Br6KSn2Tl in R3, rhombohedral
functional: r²SCAN+rVV10
electrons per atom (filled shells, K 3p): 6.0
band centre from the valence band top (filled shells, K 3p): -13.01 eV
electrons per atom (filled shells, Tl 6s): 2.0
band centre from the valence band top (filled shells, Tl 6s): -4.06 eV
electrons per atom (filled shells, Tl 6p): 0.8
electrons per atom (filled shells, Sn 5s): 1.9